At the r²SCAN level, YPt8Sb2 (C2/m, No. 12) shows a unit cell volume of 403.0 Å³, a number of atoms in the cell of 22 and a volume per atom of 18.32 Å³.

At the PBE+D3(BJ) level, SbVAs2Cl2 (P-6m2, No. 187) shows a volume of the conventional unit cell (Z = 1) of 136.6 Å³.

According to PBE+D3(BJ), ordered Hf0.5Zr0.5Br4 (P2, No. 3) has a cell volume V (10 atoms) of 323.3 Å³ and a volume per atom of 32.33 Å³.

At the r²SCAN level, Sb2Ga2P3As (P3m1, No. 156) shows a cell volume (8 atoms) of 212.3 Å³ and a volume per atom of 26.54 Å³.